| Formula | Symmetry | Functional | Result |
|---|---|---|---|
| Ba3DyRhO6 | R-3c | r²SCAN | unit cell volume (hexagonal axes, 66 atoms) 1061 Å³; volume per atom 16.07 Å³ |
| orthorhombic ordered SrS0.25Se0.75 | Cmmm, #65 | PBEsol | volume of the unit cell 464.2 Å³; number of atoms in the cell 16 |
| cubic Tl3TaSe4 | I-43m, #217 | PBE | volume of the conventional unit cell 525.0 Å³; number of atoms in the cell 16 |
| orthorhombic Ba5P4 | Cmce, #64 | r²SCAN+rVV10 | cell volume 1162 Å³; number of atoms in the cell 36; volume per atom 32.28 Å³ |
| rhombohedral Ga5N4P | R3m, #160 | GFN1-xTB (tight binding) | volume of the conventional unit cell (hexagonal axes, 30 atoms) 449.3 Å³; volume per atom 14.98 Å³ |
| cubic Nb6RuIr | Pm-3, #200 | LDA | cell volume (Z = 1) 130.0 Å³ |
| L12 TiNi3 | Pm-3m | PBEsol | volume of the unit cell (4 atoms) 45.14 Å³ |
| orthorhombic BaCaBi2O4I2 | Amm2, #38 | SevenNet-0 (machine-learned potential) | volume of the conventional unit cell 487.3 Å³; number of formula units Z 2; volume per atom 24.37 Å³ |
| Lu2Cu2Co2AsP3 | C2 | r²SCAN | cell volume 284.5 Å³; number of formula units Z 2; volume per atom 14.22 Å³ |
| monoclinic Mo2S2SeTe | Pm, #6 | rVV10 | unit-cell volume 127.8 Å³; number of formula units Z 1; volume per atom 21.30 Å³ |
| trigonal In2SiSe5 | P-3m1, #164 | r²SCAN+rVV10 | volume of the conventional unit cell 191.4 Å³; number of formula units Z 1 |
| rhombohedral Ba2NH | R-3m, #166 | vdW-DF2 | cell volume (hexagonal axes, Z = 3) 310.6 Å³ |
| hexagonal LiScO2 | P-6m2, #187 | rigid-ion Morse (force field) | volume of the unit cell 46.01 Å³; number of formula units Z 1 |
| trigonal InAl5As3Bi3 | P3m1, #156 | LAK | volume of the unit cell (12 atoms) 357.2 Å³ |
| CoSbS | P21/c | r²SCAN | unit cell volume (Z = 4) 203.7 Å³; volume per atom 16.97 Å³ |
| coesite (SiO2) | C2/c | PET-OMAD-S (machine-learned potential) | unit cell volume (48 atoms) 556.8 Å³ |
| rhombohedral ordered Zn0.8Hg0.2Te | R3m, #160 | PBEsol | volume of the unit cell (hexagonal axes) 874.9 Å³; number of atoms in the cell 30 |
| rhombohedral NaHfON | R-3m, #166 | r²SCAN+rVV10 | conventional cell volume (hexagonal axes, 24 atoms) 297.6 Å³ |
| rhombohedral Ba12SrO6(O2)7 | R-3, #148 | r²SCAN | unit-cell volume (hexagonal axes) 1837 Å³; number of atoms in the cell 99 |
| tetragonal CuInO2 | P4mm, #99 | PBEsol | unit-cell volume (Z = 1) 47.78 Å³; volume per atom 11.94 Å³ |
| orthorhombic Y3Pd | Pnma, #62 | r²SCAN | cell volume V 452.2 Å³; number of atoms in the cell 16 |
| monoclinic Ga6N5As | Cm, #8 | PET-OMat-S (machine-learned potential) | conventional cell volume 320.4 Å³; number of atoms in the cell 24 |
| tetragonal La2Sc2Ge2H | I4/mmm, #139 | r²SCAN | unit cell volume 310.5 Å³; number of atoms in the cell 14; volume per atom 22.18 Å³ |
| tetragonal ordered Zr0.5Ti0.5O2 | I41md, #109 | revTPSS | volume of the unit cell (24 atoms) 282.9 Å³ |
| orthorhombic HfTi3S4O4 | Cmmm, #65 | SevenNet-l3i5 (machine-learned potential) | unit cell volume 364.3 Å³; number of atoms in the cell 24; volume per atom 15.18 Å³ |
| tetragonal LiVN2 | I-42d, #122 | HSE06 | volume of the conventional unit cell (Z = 4) 177.9 Å³ |
| cubic LiF | Fm-3m, #225 | PBE | unit-cell volume 68.43 Å³; number of atoms in the cell 8 |
| orthorhombic Hf4Co | Ibam, #72 | r²SCAN | cell volume 394.4 Å³; number of formula units Z 4 |
| body-centered cubic Na | - | r²SCAN | unit cell volume 77.06 Å³; number of atoms in the cell 2 |
| CuNiIn3 | P3m1 | PBEsol | unit cell volume (5 atoms) 89.74 Å³ |
| monoclinic Ga3AlSbAs3 | Pm, #6 | r²SCAN+rVV10 | cell volume V 192.0 Å³; number of formula units Z 1 |
| rhombohedral InSbSe2Te | R3m, #160 | optB88-vdW | unit-cell volume (hexagonal axes, Z = 3) 446.3 Å³; volume per atom 29.75 Å³ |